At the r2SCAN+rVV10 level, AgRhTe₄ (No. 63) shows a M_tot per f.u. of 0.00 μ_B.

According to r2SCAN+rVV10, Na₂ThP₂ (No. 164) has a total magnetic moment of 0.00 μB per formula unit.